First-principles data

As3B2Ga3N3Sb in P31m by MACE-MPA-0 (machine-learned potential) -> cell volume V (Z = 1) 184.6 Å³
intermetallic Pt2Pd3 in I4/mmm by r2SCAN-L -> unit cell volume (10 atoms) 154.0 Å³, volume per atom 15.40 Å³